Computed values

compound & space group & theory & result \\
\hline
SrHg2Sn2 & C2/m & r²SCAN & C$_{11}$ 59.6 GPa; C$_{12}$ 30.8 GPa; C$_{13}$ 22.0 GPa; C$_{22}$ 84.4 GPa; C$_{23}$ 34.6 GPa; C$_{33}$ 79.0 GPa \\
C$_{6}$H$_{11}$N$_{3}$O$_{3}$ & P2$_{1}$ & r2SCAN+rVV10 & C$_{44}$ 4.5 GPa; C$_{55}$ 7.2 GPa; C$_{66}$ 5.5 GPa; C$_{15}$ -5.0 GPa; C$_{25}$ -0.2 GPa; C$_{35}$ -6.1 GPa \\
NiSiSe$_{3}$ & C2/m & r2SCAN+rVV10 & C$_{46}$ 3.4 GPa \\
Re$_{2}$O$_{4}$Cl$_{5}$ & P1 & r2SCAN+rVV10 & C$_{44}$ 9.2 GPa; C$_{55}$ 7.5 GPa; C$_{66}$ 5.1 GPa; C$_{14}$ -0.4 GPa; C$_{15}$ 2.5 GPa; C$_{16}$ 0.9 GPa \\
MgSn$_{4}$Te$_{5}$ & R$\bar{3}$m & r2SCAN+rVV10 & C$_{11}$ 82.7 GPa; C$_{12}$ 25.9 GPa; C$_{13}$ 35.0 GPa; C$_{33}$ 71.2 GPa; C$_{44}$ 38.5 GPa; C$_{14}$ 13.3 GPa \\
Y6Ni2Zn & Immm & r²SCAN & C$_{11}$ 91.6 GPa; C$_{12}$ 38.6 GPa; C$_{13}$ 47.8 GPa; C$_{22}$ 100 GPa; C$_{23}$ 33.3 GPa; C$_{33}$ 96.8 GPa \\
Ca$_{2}$Ga$_{3}$Sn & Cm & r²SCAN & C$_{11}$ 76.7 GPa; C$_{12}$ 37.4 GPa; C$_{13}$ 28.4 GPa; C$_{22}$ 89.0 GPa; C$_{23}$ 35.9 GPa; C$_{33}$ 95.8 GPa \\
Ge3SeS2 & P21/m & r2SCAN+rVV10 & C$_{11}$ 43.9 GPa; C$_{12}$ 19.8 GPa; C$_{13}$ 14.6 GPa; C$_{22}$ 93.8 GPa; C$_{23}$ 28.7 GPa; C$_{33}$ 37.4 GPa \\
Y$_{8}$GaSb$_{3}$Te$_{4}$ & R$\bar{3}$m & r2SCAN+rVV10 & C$_{11}$ 114 GPa; C$_{12}$ 33.1 GPa; C$_{13}$ 44.8 GPa; C$_{33}$ 98.1 GPa; C$_{44}$ 53.1 GPa; C$_{14}$ -18.4 GPa \\
Pt2ZrAl & P63/mmc & r²SCAN & C$_{11}$ 296 GPa; C$_{12}$ 159 GPa; C$_{13}$ 125 GPa; C$_{33}$ 321 GPa; C$_{44}$ 62.8 GPa \\
Mg2CoSi2 & C2/m & r²SCAN & C$_{11}$ 174 GPa; C$_{12}$ 53.7 GPa; C$_{13}$ 63.1 GPa; C$_{22}$ 198 GPa; C$_{23}$ 55.0 GPa; C$_{33}$ 188 GPa \\
CaLaPdSi$_{2}$ & C2/m & r²SCAN & C$_{46}$ -1.8 GPa \\